Simulation summary

When SrOs<sub>2</sub>P<sub>2</sub> (space group I4/mmm) is calculated with r²SCAN, the net moment is 0.00 μB/formula unit.
We ran r²SCAN+rVV10 on Cd(NH<sub>3</sub>)<sub>2</sub>Br<sub>2</sub> (space group Cmm2) and found that its net moment is 0.00 μB/formula unit.
We ran DFT-LDA on Ni4BP7 (space group R3) and found that its net moment is 0.00 μB/formula unit.
We ran PBEsol+U on GdPdBi (space group F-43m) (remark: other calculations of this phase find no net moment) and found that its net moment is 7.01 μB/formula unit.
We ran GGA-PBEsol on La2Zn3Al5 (space group P4mm) and found that its net moment is 0.00 μB/formula unit.
We ran r²SCAN+rVV10 on Y<sub>8</sub>C<sub>4</sub>I<sub>5</sub> (space group P2/m) and found that its net moment is 0.00 μB/formula unit.
When orthoferrite SmFeO3 (space group Pnma) is calculated with HSE (remark: 4f moments left out), the net moment is 0.00 μB/formula unit.
We ran r²SCAN+rVV10 on La<sub>2</sub>GeF<sub>2</sub> (space group P-3m1) and found that its net moment is 0.00 μB/formula unit.
We ran r²SCAN on W<sub>2</sub>Be<sub>3</sub>Si (space group P6<sub>3</sub>/mmc) and found that its net moment is 0.00 μB/formula unit.
We ran r²SCAN on Cr<sub>3</sub>Be<sub>3</sub>C (space group Fd-3m) and found that its net moment is 0.00 μB/formula unit.
We ran GGA-PBEsol on CaPtCu (space group Imma) and found that its net moment is 0.00 μB/formula unit.
When NiRhBO<sub>5</sub> (space group Cc) is calculated with r²SCAN, the net moment is 0.00 μB/formula unit.